We ran r2SCAN on intermetallic CoIrGa₂ (space group P4/mmm) and found that its net moment is 0.00 μB/atom. When Sr2V(BO3)2 (space group R-3m) is calculated with r2SCAN+U, the net moment is 0.00 μB/atom.